- AuCoF₆, V_Au (q = 0) defect in a sheet, 32-atom cell, from the pure elements: r²SCAN+rVV10 (remark: doubtful: it includes the strain energy of another functional's geometry) formation energy 3.67 eV
- BaHfSi₃O₉ (#188), at 600 K: r2SCAN lattice thermal conductivity (a) 1.4 W/(m K), lattice thermal conductivity (b) 1.4 W/(m K), lattice thermal conductivity (c) 2.0 W/(m K)
- Au5GaSn4 (P1), 119Sn Mössbauer spectrum: r2SCAN mean isomer shift against CaSnO3 or SnO2 2.48 mm/s
- BiAl₂O₅ (#4): r²SCAN+rVV10 density 6.43 g/cm³, energy above competing phases 159 meV/atom, cohesive energy 5.43 eV/atom